## Ba5Sb4 [Cmce, No. 64]
r²SCAN+SOC results
remark: The undoped crystal's own electrons and holes change the coefficient by 10 μV/K or more up to 10¹⁹ per cm³ at 600 K and up to 10²⁰ at 900 K, and the second set's often at heavier doping and lower temperature too. Those values hang on the gap, and on giving electrons and holes the same relaxation time. r2SCAN usually makes a gap too narrow. HSE06 gives these bands a gap of 0.69 eV
undoped Seebeck coefficient with scattering by density of states (300 K): 726 μV/K
undoped Seebeck coefficient with scattering by density of states (600 K): 352 μV/K
undoped Seebeck coefficient with scattering by density of states (900 K): 207 μV/K

## Y2MgGe2 [P4/mbm, No. 127]
HSE06+SOC results
undoped Seebeck coefficient with scattering by density of states (300 K): 5 μV/K
undoped Seebeck coefficient with scattering by density of states (600 K): 7 μV/K
undoped Seebeck coefficient with scattering by density of states (900 K): 7 μV/K

## CoSbP [P2_1/c, No. 14]
r²SCAN+SOC results
remark: The undoped crystal's own electrons and holes change the coefficient by 10 μV/K or more up to 10¹⁸ per cm³ at 300 K, up to 10¹⁹ at 600 K and up to 10²⁰ at 900 K, and the second set's often at heavier doping and lower temperature too. Those values hang on the gap, and on giving electrons and holes the same relaxation time. r2SCAN usually makes a gap too narrow. HSE06 gives these bands a gap of 0.28 eV
undoped Seebeck coefficient with scattering by density of states (300 K): 310 μV/K
undoped Seebeck coefficient with scattering by density of states (600 K): 198 μV/K
undoped Seebeck coefficient with scattering by density of states (900 K): 148 μV/K

## Ca2W3O8 [Cm, No. 8]
HSE06+SOC results
undoped Seebeck coefficient with scattering by density of states (900 K): -33 μV/K